Crystal & Symmetry & Method & Remark & Net magnetic moment [μB/atom] \\
\hline
Cl₂PdS & P-1 & r²SCAN+rVV10 & - & 0.00 \\
InO₄RbSi & Pna2₁ & r²SCAN+rVV10 & - & 0.00 \\
NaCaBO3 & P213 & r²SCAN & - & 0.00 \\
CdIn₂P₃Rb & P4₂/mmc & r²SCAN & - & 0.00 \\
F₃₂PdSn₇ & P4/mmm & optB86b-vdW & - & 0.00 \\
O₇STe₂ & Pmn2₁ & r²SCAN+rVV10 & - & 0.00 \\
CdMn₃O₆ & R-3 & r²SCAN+U & - & 1.10 \\
CNScTi & R3m & r²SCAN & - & 0.00 \\
CaZnGeH & P4/nmm & r²SCAN & - & 0.00 \\
NaBaCoH6 & P4/nmm & r²SCAN & - & 0.00 \\
BaBiO₆SrTa & P2₁ & r²SCAN & - & 0.00 \\
Al₃Dy₂Ti & R-3m & r²SCAN & 4f moments left out & 0.00 \\
1T-Li₂NiO₂ & - & r²SCAN+rVV10 & - & 0.00 \\
Cs₂Pd₃Si₃ & C2 & r²SCAN+rVV10 & - & 0.00 \\
Cl₅CsTl₄ & Cmmm & GGA-PBE & - & 0.00 \\
FeO & C2/c & PBE0 & - & 0.00 \\